Simulation summary

r²SCAN gives Lu2RuO5 in P212121 (remark: the magnetic order is undecided) a total spin moment of 2.0 μB per formula unit.
r²SCAN predicts that K(HF)(H2PO4) in P21/c has a magnetic moment of 0.00 μB per formula unit.
r²SCAN predicts that barium vanadium sulfide in Pnma has a net magnetic moment of 1.0 μB per formula unit.
r²SCAN gives Ta4Co2C in Fd-3m a magnetic moment per formula unit of 3.29 μB.
PBE gives Eu3Pt7B2 in R-3m a total magnetic moment per formula unit of 20.61 μ_B.
HSE06 predicts that wurtzite zinc selenide has a magnetic moment per formula unit of 0.00 μB.
optB86b-vdW predicts that NiPtF6 in R-3 has a magnetic moment of 1.99 μB per formula unit.
r²SCAN+rVV10 predicts that Cs3SmSb2 in Pccm (remark: 4f moments left out) has a net magnetic moment of 0.00 μB per formula unit.
rev-vdW-DF2+SOC gives EuOBr in P4/nmm a total spin moment of 5.96 μB/formula unit.
r²SCAN+rVV10 predicts that Cs12S3I5 in P-62m has a total magnetic moment of 0.00 μB/formula unit.
r²SCAN+U gives Ni2MnO2(BO3) in P21/m a total spin moment of 0.00 μB per formula unit.
r²SCAN gives MgCo10Zn4Si5 in P4/mmm a total spin moment of 0.00 μB/formula unit.